Simulation summary

* orthorhombic SbSeZn (space group Pmn2₁): r2SCAN+rVV10 N(E) within ~0.2 eV of EF 0.303 states/eV per atom
* trigonal AlMoSi (space group P3₂12): PBEsol N(E) within ~0.2 eV of EF 0.534 states/eV per atom
* rhombohedral AgPt₂Sc₄Zn(112̄0) slab (space group R3̄m), 9.3 Å film: HSE06 N(E) within ~0.2 eV of EF 0.634 states/eV per atom
* cubic AgCuLaSc (space group F4̄3m): r2SCAN+SOC N(E) within ~0.2 eV of EF 0.768 states/eV per atom
* tetragonal Cr₇V (space group I4/mmm): r2SCAN-L N(E) within ~0.2 eV of EF 0.604 states/eV per atom
* orthorhombic CaIrMg₂ (space group Cmcm), +1% biaxial strain in the (001) plane, other dimensions held: LDA N(E) within ~0.2 eV of EF 0.408 states/eV per atom
* tetragonal In₂NaRbSi₂ (space group P4mm): GAM N(E) within ~0.2 eV of EF 0.158 states/eV per atom
* monoclinic In₄Ni₃(1 1 0) slab (space group C2/m), 3.9 Å film: PBEsol (remark: doubtful) N(E) within ~0.2 eV of EF 0.714 states/eV per atom
* LaCo2Ga2B (space group P4/mmm): PBEsol N(E) within ~0.2 eV of EF 0.563 states/eV per atom, electron spin polarization in an energy window around EF 24.97 %, max. atomic spin moment ms 0.647 μ_B
* tetragonal AgCuIr₂ (space group P4/mmm), on the lattice of RuIr2Cu: LDA N(E) within ~0.2 eV of EF 1.448 states/eV per atom, average Fermi velocity 3.226 10⁵ m/s
* orthorhombic As₃Sc₄Te (space group Cmmm): r2SCAN+rVV10 N(E) within ~0.2 eV of EF 0.271 states/eV per atom
* trigonal SnTe₆Ti₂ (space group P3̄1m): r2SCAN+D3(BJ) N(E) within ~0.2 eV of EF 0.541 states/eV per atom
* TaWGe2Si2 (space group Cmmm): MS-PBEl N(E) within ~0.2 eV of EF 0.245 states/eV per atom
* SrSn5 (space group Immm), (010) surface, 6.9 Å film: r2SCAN (remark: doubtful) N(E) within ~0.2 eV of EF 0.489 states/eV per atom
* Sc2GeSe (space group R-3m): AM05 N(E) within ~0.2 eV of EF 0.250 states/eV per atom, average Fermi velocity 5.094 10⁵ m/s
* tetragonal CuOSSn (space group P4/nmm), on the lattice of CuGeOS: TM N(E) within ~0.2 eV of EF 0.394 states/eV per atom
* orthorhombic Ag₂Cu₃Mo₃ (space group Amm2): r2SCAN N(E) within ~0.2 eV of EF 0.506 states/eV per atom
* orthorhombic HgLa₂Pt₂ (space group Immm): r2SCAN (remark: doubtful: it relaxed to a cell whose proportions differ from the given one's by over 8%) N(E) within ~0.2 eV of EF 0.551 states/eV per atom, Voigt–Reuss–Hill shear modulus 22.71 GPa, Young's modulus (Voigt–Reuss–Hill average) 62.53 GPa, polycrystalline Poisson's ratio ν (Hill average) 0.377, longitudinal wave speed cL in a polycrystal 3.125 km s⁻¹, aggregate shear-wave velocity VS 1.390 km s⁻¹
* tetragonal AlHf₂Ta (space group P4/mmm): WC N(E) within ~0.2 eV of EF 1.099 states/eV per atom, average Fermi velocity 2.834 10⁵ m/s
* tetragonal Co₅FeLi₂ (space group I4/mmm): LDA N(E) within ~0.2 eV of EF 0.989 states/eV per atom, electron spin polarization in an energy window around EF -47.25 %, max. atomic spin moment ms 2.334 μ_B
* Pd5In (space group R32): HSE06 N(E) within ~0.2 eV of EF 0.428 states/eV per atom, Voigt–Reuss–Hill shear modulus 42.75 GPa, Young's modulus (Voigt–Reuss–Hill average) 117.7 GPa, C11 220.6 GPa, C12 141.2 GPa, C13 113.0 GPa
* hexagonal VSe (vanadium monoselenide) (space group P6₃/mmc), -2.4% biaxial strain in the (0001) plane, other dimensions held: r2SCAN (remark: not the ground state) N(E) within ~0.2 eV of EF 0.141 states/eV per atom, electron spin polarization in an energy window around EF 30.63 %, max. atomic spin moment ms 2.676 μ_B, strain energy per atom 14.07 meV per atom, mean biaxial stress (tension positive) -5.090 GPa
* orthorhombic CN₃V₄ (space group Pmm2), on the lattice of Ta4CN3: PBEsol N(E) within ~0.2 eV of EF 0.786 states/eV per atom
* tetragonal Cu₃V₂ (space group I4/mmm): r2SCAN N(E) within ~0.2 eV of EF 0.917 states/eV per atom
* tetragonal Co₃Nb (space group I4/mmm): MVS N(E) within ~0.2 eV of EF 1.021 states/eV per atom, average Fermi velocity 2.842 10⁵ m/s, electron spin polarization in an energy window around EF -67.59 %, max. atomic spin moment ms 1.284 μ_B
* cubic AlRh₂Zn (space group Fm3̄m), +2% uniaxial strain along [001], other dimensions held: SOGGA11 N(E) within ~0.2 eV of EF 0.303 states/eV per atom, average Fermi velocity 7.267 10⁵ m/s, strain energy per atom 3.655 meV per atom, σ (uniaxial, tension positive) 5.059 GPa
* Ag2ZnAsS4 (space group I-42m), on the lattice of Cu2ZnAsS4: rev-vdW-DF2 N(E) within ~0.2 eV of EF 0.276 states/eV per atom
* tetragonal AuCaCd₃ (space group I4mm): HSE06 N(E) within ~0.2 eV of EF 0.430 states/eV per atom
* trigonal Mo₃Ru₂V₄ (space group P3̄m1), at 4 GPa: M06-SX N(E) within ~0.2 eV of EF 0.346 states/eV per atom
* orthorhombic Ba₂Cu₃P (space group Pmm2), on the lattice of Ba2Pd3P: r2SCAN N(E) within ~0.2 eV of EF 0.421 states/eV per atom, ħω_p (directional average) 3.245 eV, orientation-averaged ρλ product 23.71 10⁻¹⁶ Ω m²
* orthorhombic IrSiY₂ (space group Amm2): PBEsol N(E) within ~0.2 eV of EF 0.682 states/eV per atom, average Fermi velocity 3.115 10⁵ m/s, Voigt–Reuss–Hill shear modulus 33.23 GPa, Young's modulus (Voigt–Reuss–Hill average) 89.92 GPa, polycrystalline Poisson's ratio ν (Hill average) 0.353, longitudinal wave speed cL in a polycrystal 4.339 km s⁻¹
* C54 titanium digermanide, +0.5% biaxial strain in the (010) plane: HSE06 N(E) within ~0.2 eV of EF 0.276 states/eV per atom, strain energy per atom 0.844 meV per atom, mean biaxial stress (tension positive) 1.810 GPa